Computed values

Compound & Space group & Theory & Theoretical band gap [eV] \\
\hline
Ba2LuCu3O6 & P4/mmm & HSE06 hybrid DFT & 2.43 \\